Simulation summary

| crystal | symmetry | theory | remark | result |
|---|---|---|---|---|
| Sr3Ni4In4 | I-43m | PBEsol | - | cell volume V (22 atoms) 483.6 Å³ |
| Cd2In3AlO8 | R-3m | MACE-MPA-0 (machine-learned potential) | - | cell volume V (hexagonal axes, 42 atoms) 566.5 Å³; volume per atom 13.49 Å³ |
| RbKZn2P2 | P-3m1 | r²SCAN+rVV10 | - | cell volume V 148.1 Å³; number of formula units Z 1 |
| SrCo3Rh2P2 | Cm | PET-OMat-S (machine-learned potential) | - | cell volume V 233.3 Å³; number of formula units Z 2; volume per atom 14.58 Å³ |
| Mn2Al2Ge | P4/nmm | r²SCAN | - | cell volume V (Z = 2) 147.4 Å³ |
| Ba4Se3Te | I4/mmm | PBEsol+D3 | - | cell volume V (16 atoms) 581.2 Å³; volume per atom 36.32 Å³ |
| Mg5CdTe6 | P31m | r²SCAN | - | cell volume V 408.6 Å³; number of atoms in the cell 12 |
| MgZn2O3 | I-4m2 | PBEsol | - | cell volume V (12 atoms) 142.2 Å³ |
| Ti5MnSn3 | P63/mcm | PBE | - | cell volume V 323.5 Å³; number of formula units Z 2 |
| SrNiGe2 | R-3m | PBEsol | - | cell volume V (hexagonal axes) 236.7 Å³; number of formula units Z 3; volume per atom 19.72 Å³ |
| Au2CuSn | P4/mmm | LDA | - | cell volume V 66.51 Å³; number of atoms in the cell 4 |
| ZrTiN2 | P-3m1 | AM05 | - | cell volume V 84.37 Å³; number of formula units Z 2 |
| MnS2 | Pa-3 | SevenNet-0 (machine-learned potential) | - | cell volume V 168.4 Å³; number of formula units Z 4; volume per atom 14.03 Å³ |
| GeSi9C2 | Pmm2 | HSEsol | - | cell volume V (12 atoms) 194.9 Å³ |
| Te | P3_221 | PET-OMat-S+D3(BJ) (machine-learned potential) | - | cell volume V (9 atoms) 301.6 Å³ |
| WZr2TaSi4 | Pmmm | PET-OMAD-S (machine-learned potential) | - | cell volume V (8 atoms) 128.7 Å³ |
| Sn3Sb4 | P63/m | PET-MAD-S 1.6 (machine-learned potential) | - | cell volume V 552.1 Å³; number of atoms in the cell 14 |
| NpPt2Ge2 | I4/mmm | MACE-MPA-0 (machine-learned potential) | not the ground state | cell volume V 185.7 Å³; number of formula units Z 2 |
| Nb2NiBi | P2_1/m | HSE06 | - | cell volume V 143.5 Å³; number of formula units Z 2 |
| ZrCuGa | F-43m | PET-OMAD-S (machine-learned potential) | - | cell volume V (Z = 4) 206.8 Å³ |
| MnGaO3 | Ibca | r²SCAN | - | cell volume V 815.2 Å³; number of formula units Z 16 |
| Mn3Sn | Pm-3n | HSE06 | not the ground state | cell volume V (Z = 2) 148.2 Å³ |
| Zr2V2B3 | C2/m | MACE-MPA-0 (machine-learned potential) | - | cell volume V (14 atoms) 192.8 Å³ |
| TiSi2O6 | C222 | PBEsol | - | cell volume V (18 atoms) 283.4 Å³; volume per atom 15.74 Å³ |